Computed values

crystal; symmetry; case; theory; remark; electron effective mass [electron masses]
AlInO2Cl2; Pmm2; -; rVV10; -; 0.37
Li3MnTaO6; C2; -; r2SCAN+U; -; 3.00
C11H9NO2; P-1; -; r2SCAN+rVV10; -; 4.50
Na2Zn2(C2O4)3·2H2O; P21/c; -; r2SCAN+rVV10; -; 18.00
AgGaSnSe4; I-4; -; r2SCAN+rVV10; -; 0.18
C6H7N3O3; P21/c; +1.6% (001) biaxial strain; HSE06+D3(BJ); doubtful; 4.98
Sb4O2S2TeSe; Cm; -; rev-vdW-DF2; -; 0.26
Ga(NH3)3F3; P21/c; -; r2SCAN+rVV10; -; 0.50
C13H10F3N3O2; P-1; -; r2SCAN+rVV10; -; 2.10
Bi2STeI2; P3m1; -; rVV10; -; 1.66
beta-Cd2(OH)3Cl; -; -; DFT (r2SCAN); -; 0.38
C16H12O2S; P-1; -; r2SCAN+rVV10; -; 6.90
Ca2ZrSnN4; P2/m; -; TASK; -; 0.42
HgSiSbH; P3m1; -; MN15-L; -; 0.31
CaCu2O2; I41/amd; -; DFT (r2SCAN); -; 0.27
K2SrSiO4; I-42m; -; DFT (PBEsol); -; 0.47
BaFeTeO6; P312; -; mBEEF; -; 3.05
NaBeAs; P-6m2; -; DFT (r2SCAN); doubtful; 0.39
zinc silicate phase II; -; -; HSE06 with spin-orbit coupling where it matters; -; 0.37
indium monotelluride; R-3m; nanosheet, 1L nanosheet; DFT-LDA; -; 0.13
C22H24N4O10; P-1; -; r2SCAN+rVV10; -; 1.90
CaAuScTe3; Cmcm; -; r2SCAN+rVV10; -; 0.83
BiAuO3; Pbcm; -; DFT (r2SCAN); -; 0.96
Na2N2C2SO; Pm; -; rVV10; -; 0.76
Rb2MgO2; Ibam; -; DFT (r2SCAN); -; 0.37
Cs3KI4; Cmmm; -; DFT-LDA; -; 0.29
C10H20N2O8; Pc; -; r2SCAN+rVV10; -; 8.80
BAl2P2As; P3m1; -; hybrid DFT (HSE06); doubtful; 0.31
Sr2PuO5; C2/c; -; DFT (r2SCAN); -; 9.70
CsCuInCl6; C2; -; r2SCAN+rVV10; -; 10.00
Rb2(PF6)Cl; C2/m; -; DFT (r2SCAN); -; 0.53
Cs2CdSnTe4; I-42m; -; r2SCAN+rVV10; -; 0.42